orthorhombic Mn2B3 (space group Cmcm, orthorhombic), spin polarization neglected by r²SCAN => shear modulus of elasticity 138 GPa, Young's modulus 361 GPa
orthorhombic antiperovskite Sr3SiO by DD-RSH-CAM with spin-orbit coupling => calculated Eg^dir − Eg (DD-RSH-CAM) 0.00 eV